- monoclinic C29H20CoN2O3P (C2): DFT-HSE06 calculated smallest direct band-gap energy E_g,dir 4.58 eV, calculated electronic band gap E_g with SOC included 4.53 eV